When Ag$_3$CrBr$_2$F$_6$ (space group P-1) is calculated with r2SCAN+U, the distance to the convex hull is 24 meV per atom, the density of states at the Fermi level is 0.28 per eV per atom, the unrenormalised electronic heat capacity coefficient is 7.9 mJ/(mol K²) and the density is 5.39 g cm⁻³.

We ran PBEsol+DMFT on TiW$_2$N$_3$ (space group P6$_3$mc) and found that its Sommerfeld coefficient is 9.768 mJ/(mol K²).

We ran r2SCAN on SnSi7 (space group Cmm2) and found that its minimum optical phonon frequency ω$_{min}$ at the Γ point (imaginary modes negative) is 85.76 cm-1, its direction-averaged CLTE at 300 K is 2.784 ×10⁻⁶ K⁻¹, its Grüneisen γ(300 K) is 0.446, its molar heat capacity at constant pressure and 300 K is 164.96 J/(mol K) and its entropy S at T = 298.15 K is 178.40 J/(mol K).

We ran r2SCAN+rVV10 on BaAg2ScSe4 (space group I222) and found that its distance to the convex hull is 117 meV per atom, its atomization energy per atom is 4.13 eV/atom, its density of states at the Fermi level is 0.27 per eV per atom, its unrenormalised electronic heat capacity coefficient is 5.20 mJ/(mol K²) and its density is 5.60 g cm⁻³.

We ran PBEsol+DMFT on LiMoPO (space group Pmma) (+1.2% (100) biaxial strain) and found that its Sommerfeld coefficient is 11.832 mJ/(mol K²).

We ran r2SCAN on PrCoC2 (space group Cc) and found that its distance to the convex hull is 0.0 meV per atom, its density of states at the Fermi level is 0.16 per eV per atom, its unrenormalised electronic heat capacity coefficient is 1.48 mJ/(mol K²), its density is 7.06 g cm⁻³ and its total moment (4f moments not included) is 0.00 μB per formula unit.

When amorphous Ge30S50Se20 is calculated with r2SCAN+rVV10 (remark: a learned potential made the glass), the phonon entropy at 300 K is 3.97 k_B per atom and the zero-point energy is 39.1 meV per atom.

When La$_7$Co$_2$Sn$_3$ (space group Cmmm) is calculated with r2SCAN, the distance to the convex hull is 84 meV per atom, the atomization energy per atom is 4.40 eV/atom, the density of states at the Fermi level is 0.44 per eV per atom, the unrenormalised electronic heat capacity coefficient is 12.5 mJ/(mol K²), the density is 6.76 g cm⁻³ and the ΔH$_f$ (incl. SOC) is -0.503 eV/atom.

When Ba$_2$ZnSb$_2$ (space group Ibam) is calculated with r2SCAN+rVV10, the constant-volume heat capacity at 50 K is 70.0 J/(mol K), the constant-volume heat capacity at 100 K is 105.5 J/(mol K), the constant-volume heat capacity at 200 K is 119.5 J/(mol K), the constant-volume heat capacity at 298 K is 122.0 J/(mol K), the constant-volume heat capacity at 600 K is 124.0 J/(mol K) and the constant-volume heat capacity at 1000 K is 124.5 J/(mol K).

We ran r2SCAN on iron-zirconium-gallium-phosphorus glass (65 at.% Fe, 8 at.% Zr, 6 at.% Ga and 21 at.% P) (remark: a learned potential made the glass) and found that its phonon entropy at 300 K is 3.48 k_B per atom and its zero-point energy is 39.0 meV per atom.

We ran r2SCAN on ScRuSb (space group Pnma) and found that its distance to the convex hull is 51 meV per atom, its atomization energy per atom is 5.05 eV/atom, its density of states at the Fermi level is 0.21 per eV per atom, its unrenormalised electronic heat capacity coefficient is 1.47 mJ/(mol K²), its density is 7.74 g cm⁻³ and its ΔH$_f$ (incl. SOC) is -0.758 eV/atom.

When Nb$_3$Se$_2$ (space group I4/mmm) is calculated with PBEsol+DMFT, the Sommerfeld coefficient is 5.120 mJ/(mol K²).

When La$_2$Rh$_4$NiPdB$_2$ (space group I4/mmm) is calculated with PBEsol+DMFT, the Sommerfeld coefficient is 2.40 mJ/(mol K²).

We ran r2SCAN on Pd$_7$Au$_3$In (space group P1) and found that its distance to the convex hull is 6 meV per atom, its atomization energy per atom is 4.00 eV/atom, its density of states at the Fermi level is 0.42 per eV per atom, its unrenormalised electronic heat capacity coefficient is 10.9 mJ/(mol K²), its density is 13.71 g cm⁻³ and its ΔH$_f$ (incl. SOC) is -0.248 eV/atom.

We ran r2SCAN on Zr$_2$Ni$_2$Bi (space group P4/mbm) and found that its distance to the convex hull is 53 meV per atom, its atomization energy per atom is 5.01 eV/atom, its density of states at the Fermi level is 0.40 per eV per atom, its unrenormalised electronic heat capacity coefficient is 4.65 mJ/(mol K²), its density is 9.46 g cm⁻³ and its ΔH$_f$ (incl. SOC) is -0.393 eV/atom.

We ran PBEsol+DMFT at 600 K with a fixed double counting on Hf$_2$ZrNi$_9$ (space group P6$_3$/mmc) (double counting: fixed, bands: pbesol, kelvin: 600) and found that its share of the density of states projected onto magnetic ions at the poorer gap edge in dynamical mean-field theory (0 if there is no gap or a wide band sets it) is 0.00 % and its electronic heat capacity coefficient by DMFT is 11 mJ/(mol K²).